r²SCAN+rVV10 gives AgMg(110) on an IrO2(100) substrate (remark: this method failed its lab check) a work of separation (WoS) of 3.43 J/m2, a Wad (capped at 2γ_metal) of 2.18 J/m2 and a Young contact angle θY of 0 degrees.
r²SCAN+rVV10 predicts that NbAs(101) on a ScNiSb(110) substrate (remark: this method failed a lab check: work of separation) has a work of interfacial separation of 2.51 J/m2.
r²SCAN+rVV10 gives Ag(001) on a V-terminated SrVO3(001) substrate a work of separation (WoS) of 0.98 J/m2, a Wad (capped at 2γ_metal) of 0.98 J/m2, a Young contact angle θY of 104 degrees and an interfacial distance of 2.41 angstrom.
r²SCAN+rVV10 predicts that Na(100) on a HfGe2(010) substrate has a work of interfacial separation of 1.32 J/m2, a shortest interatomic distance across the interface of 2.89 angstrom and a work function of the film minus that of the substrate of -2.63 eV.